Computed values

Within r²SCAN+rVV10 with HSE06 band edges, Se-site As in 3R-GaSe (site 3a at 0 0 0.48, in the growth that favours it most) is found to have a defect formation energy at mid-gap of 0.44 eV. SnCoNb (F-43m) was studied in DFT (r2SCAN), where its hull distance equals 0.0 meV per atom, its E_coh equals 5.11 eV/atom, its density equals 8.62 g cm⁻³ and its energy of formation including the spin-orbit interaction equals -0.300 eV/atom. As measured, it has a density of 8.54 g/cm³ (MgAgAs type, X-ray density). Within DFT (r2SCAN), chalcopyrite InGaP2 (I-42d) is found to have a position of the strongest infrared absorption band of 331 cm^-1, a band strength A of the most intense IR absorption of 507 km/mol, a total integrated IR intensity of 1460 km/mol and a highest polar longitudinal optical phonon frequency of 385 cm^-1. In experiments on Ga0.5In0.5P (R3m), the zone-centre LO phonon is 360 cm⁻¹ (film, InP-like LO mode, spontaneously ordered alloy, approximate, Raman scattering). Within TPSS, Mg3OSe2 (Immm) is found to have a CBM effective mass of 0.18 m_e.